Simulation summary

trigonal InSbSe3 (P3m1) by PET-MAD-S 1.6+D3(BJ) (machine-learned potential) → unit cell volume 131.2 Å³, number of atoms in the cell 5
monoclinic CrHfTiO7 (C2) by r2SCAN+rVV10 → unit cell volume 297.0 Å³, number of formula units Z 2
tetragonal AgBPbO4 (I-4) by MACE-MPA-0 (machine-learned potential) → unit cell volume (14 atoms) 204.3 Å³
WC-type MoN (P-6m2) by MACE-MPA-0 (machine-learned potential) → unit cell volume 19.84 Å³, number of formula units Z 1
trigonal Rb6Te5Se (P31m) by SevenNet-0+D3(BJ) (machine-learned potential) (remark: doubtful: it relaxed to a cell whose proportions differ from the given one's by over 8%) → unit cell volume (Z = 1) 512.8 Å³
tetragonal InGaS2 (I4/mcm) by HSE06 → unit cell volume 371.2 Å³, number of formula units Z 4, volume per atom 23.20 Å³
rhombohedral V3Mo3Sn2 (R32) by AM05 → unit cell volume (hexagonal axes, Z = 3) 371.7 Å³, volume per atom 15.49 Å³
Al3BN4 (P-43m) by PET-OMAD-S (machine-learned potential) → unit cell volume (8 atoms) 73.93 Å³